Simulation summary

[r2SCAN] KAu(SO4)2 (space group C2/c): calculated minimum direct band gap with spin-orbit coupling = 2.03 eV
[r2SCAN] Zn11AgZr (space group C2/m, #12): lightness in the CIE L*a*b* color space = 80, color coordinate a* = 2, colour coordinate b* = -3, colour coordinate C* (CIELAB) = 4
[r2SCAN] AlIn3Ag4Sr2 (space group P-4m2, #115): imaginary dielectric function ε2 (interband only) at 0.5 eV = 60, imaginary dielectric function ε2 (interband only) at 0.75 eV = 38, imaginary dielectric function ε2 (interband only) at 1 eV = 24, imaginary dielectric function ε2 (interband only) at 1.25 eV = 18, imaginary dielectric function ε2 (interband only) at 1.5 eV = 21, imaginary dielectric function ε2 (interband only) at 2 eV = 9.1
[r2SCAN+U] CoNiAgF6 (space group C2/c, #15): electron effective mass at 28° from the normal to the bc plane = 5.9 m_0, effective mass of electrons in the [10−1] direction = 22 m_0
[r2SCAN] rutile lead dioxide: density ρ = 9.39 g/cc, signed distance to the hull of all other phases (positive above) = -45 meV per atom, cohesive energy = 3.80 eV per atom, density of states at the Fermi energy = 0.04 per eV per atom; vs experiment: density = 9640 kg/m³ (298 K), cohesive energy = 970.7 kJ/mol (standard enthalpy of atomisation at 298 K)
[r2SCAN] IrRhRuV (space group Pmmm, #47): unscreened Drude plasma frequency ħω_p = 6.20 eV, smallest eigenvalue of the unscreened plasma frequency tensor = 5.82 eV, lowest plasmon energy ħω_pl = 12.33 eV, plasmonic quality factor −ε1/ε2 at 633 nm = 0.02, solar absorptivity of the opaque material = 28 %, daylight transmission at 10 nm thickness = 6 %
[r2SCAN] CaZnIn4 (space group Cmcm): minimum Zn–In interatomic distance = 2.74 Å, distance between nearest indium atoms = 3.02 Å, minimum Ca–In interatomic distance = 3.28 Å
[r2SCAN] Al3MnHf2 (space group P6_3/mmc, #194): K0 = 121 GPa
[r2SCAN] Ag8AuZn2 (space group C2/m): reflectance (λ = 450 nm) = 65 %, reflectance (λ = 550 nm) = 92 %, reflectance (λ = 633 nm) = 94 %, reflectance (λ = 650 nm) = 94 %
[r2SCAN] Na3As (sodium arsenide) (space group P6_3cm, #185): in-plane (ab) hole effective mass = 1.4 m_0, hole effective mass along c = 5.0 m_0
[r2SCAN] SnRh8Y3 (space group R3m, #160): calculated band gap including spin-orbit coupling = 0.00 eV
[HSE06] ZnCaBa4Se2O12 (space group R-3m, #166): calculated band gap including spin-orbit coupling = 2.46 eV, density ρ = 6.34 g/cc, signed distance to the hull of all other phases (positive above) = 69 meV per atom